First-principles data

FrTi₂Cl₇ (No. 11) | r2SCAN+U+rVV10 | T_ord (mean field) 51 K | Curie–Weiss temperature -40 K | magnon bandwidth W 17 meV | maximum spin-wave velocity 6.8 km s⁻¹
BiNiCrO5 (P-1) | r2SCAN | T_ord (mean field) 208 K | Curie–Weiss temperature -118 K | magnon bandwidth W 123 meV